Compound, Space group, Functional, Cell volume V (hexagonal axes) [Å³], Number of formula units Z, Volume per atom [Å³]
NbTaLi2O6, #146, DFT (LDA), 305.9, 3, 10.20